Computed values

Calculations on rhombohedral SrCdO2 (R-3m, No. 166) with DFT-r2SCAN yield an effective mass of electrons of 0.30 m_e. Calculations on rhombohedral HfSiC2 (R3m, No. 160) (biaxially strained by +1.2% in the (0001) plane) with DFT-PBEsol (remark: without LO-TO splitting) yield a maximum zone-center phonon frequency (no LO-TO splitting) of 772 cm^-1.